Q: What does vdW-DF-C09 give for Pb2MgSnTe4 (R3m)?
A: The orientationally averaged effective hole mass (harmonic average) is 0.116 m0.